Simulation summary

AMSET without the carriers' screening of phonons (r2SCAN's bands fitted to HSE06's, with spin-orbit coupling) gives Zn3TeS2 (Cc) a mobility of electrons at 300 K by AMSET of 355 cm²/(V s), a peak power factor with electrons at 300 K by AMSET of 2.8 μW/(cm K²), a Seebeck coefficient with 10¹⁹ electrons per cm³ at 300 K by AMSET of -103 μV/K, a peak figure of merit with electrons at 300 K for an assumed lattice of 0.08, a mobility of electrons at 300 K by AMSET along the second-best axis of 352 cm²/(V s) and a rate at which polar phonons scatter electrons in the pure crystal at 300 K of 27.6 per ps.
AMSET without the carriers' screening of phonons (r2SCAN's bands fitted to HSE06's, with spin-orbit coupling) gives rhombohedral AuS$_{2}$Sc (R-3m) a mobility of electrons at 300 K by AMSET of 65 cm²/(V s), a peak power factor with electrons at 300 K by AMSET of 14.3 μW/(cm K²), a Seebeck coefficient with 10¹⁹ electrons per cm³ at 300 K by AMSET of -347 μV/K, a peak figure of merit with electrons at 300 K for an assumed lattice of 0.35, a mobility of electrons at 300 K by AMSET along the second-best axis of 71 cm²/(V s) and a rate at which polar phonons scatter electrons in the pure crystal at 300 K of 43.6 per ps.